Computed values

Within r²SCAN shifted to the HSE06 gap, monoclinic Li₂Mg₂TeO₆ in #12 is found to have a refractive index at 589 nm nearly normal to the ab plane of 1.72, a real part of the refractive index at 589 nm with the electric field 5° off the a axis of 1.75 and an index of refraction for b-polarized light (589 nm) of 1.77.
Within r²SCAN+rVV10 shifted to the HSE06 gap, tetragonal CuInI₄ in #82 is found to have a RI at 589 nm (polarization ⊥ c) of 2.36 and a refractive index at 589 nm for light polarized along c of 2.42.
monoclinic C₆H₁₁Cl₁₃N₂Zn₆ in #5 was studied in r²SCAN+rVV10 shifted to the HSE06 gap, where its refractive index (589 nm, nearly ⊥ bc plane) equals 1.71, its index of refraction at 589 nm for light polarized 6° from the c-axis equals 1.75 and its index of refraction for b-polarized light (589 nm) equals 1.75.
Within r²SCAN+rVV10 shifted to the HSE06 gap, monoclinic GaHSe in #8 is found to have an index of refraction at 589 nm for light polarized 3° from the c-axis of 2.42, an index of refraction for b-polarized light (589 nm) of 2.56 and a refractive index (589 nm, nearly ⊥ bc plane) of 2.57.
tetragonal In₂SnTe₄ in #82 was studied in r²SCAN+rVV10 shifted to the HSE06 gap, where its RI at 589 nm (polarization ⊥ c) equals 3.37 and its refractive index at 589 nm for light polarized along c equals 3.10.
Within r²SCAN+rVV10 shifted to the HSE06 gap, Cs3IF2 in Immm is found to have a n_a(589 nm) of 1.66, an index of refraction for b-polarized light (589 nm) of 1.66 and a refractive index at 589 nm for light polarized along c of 1.64.
Within r²SCAN+rVV10 shifted to the HSE06 gap, orthorhombic Fr₂GeP₂ in #72 is found to have a n_a(589 nm) of 2.66, an index of refraction for b-polarized light (589 nm) of 2.68 and a refractive index at 589 nm for light polarized along c of 2.97.
monoclinic K₂PaNpN₄ in #10 was studied in r²SCAN shifted to the HSE06 gap, where its refractive index at 589 nm nearly normal to the ab plane equals 2.13, its real part of the refractive index at 589 nm with the electric field 9° off the a axis equals 2.79 and its index of refraction for b-polarized light (589 nm) equals 2.79.